CoIrNiPtCu6 (space group Pm), 1 + 1 superlattice
functional: DFT (r2SCAN)
magnetization M: 0.3 μB/atom

GeHfO6Pb2 (space group #160)
functional: DFT (r2SCAN)
magnetization M: 0.0 μB/atom